C4H6ClCuN10 [P2/c], mobile holes (h⁺) by r2SCAN+SOC (remark: The undoped crystal's own electrons and holes change the coefficient by 10 μV/K or more up to 10¹⁸ per cm³ at 300 K, up to 10²⁰ at 600 K and up to 10²⁰ at 900 K, and the second set's often at heavier doping and lower temperature too. Those values hang on the gap, and on giving electrons and holes the same relaxation time. r2SCAN usually makes a gap too narrow. HSE06 gives these bands a gap of 1.34 eV; The holes are so heavy that they may hop rather than move in bands, which the calculation assumes) -> Seebeck coefficient at 300 K and a carrier concentration of 1e+18 cm⁻³ 720 μV/K, Seebeck coefficient at 300 K and a carrier concentration of 1e+19 cm⁻³ 538 μV/K, Seebeck coefficient at 300 K and a carrier concentration of 1e+20 cm⁻³ 338 μV/K, Seebeck coefficient at 300 K and a carrier concentration of 1e+21 cm⁻³ 128 μV/K
Li2Np2VS6 [C2/m] by r2SCAN -> magnetic moment per atom 0.82 μB per atom